trigonal MgHfTeO6 [P-31c]
functional: DFT (r2SCAN)
average QTAIM atomic volume of Mg: 5.3 Å³
average QTAIM atomic volume of Hf: 10.0 Å³
average QTAIM atomic volume of Te: 8.4 Å³
average QTAIM atomic volume of O: 13.9 Å³

orthorhombic magnesium niobate (MgNb2O6) [Pbcn], neutral Nb vacancy (V_{Nb}), Nb-rich
functional: DFT (r2SCAN)
unrelaxed defect formation energy: 18.95 eV
total moment difference (final − initial): 1 μB